First-principles data

| formula | space group | functional | density [g/cm³] | energy above competing phases [meV/atom] | states at Fermi level [per eV per atom] |
|---|---|---|---|---|---|
| CaInSbTe3 | C2/m | rev-vdW-DF2 | 5.64 | 27 | 0.00 |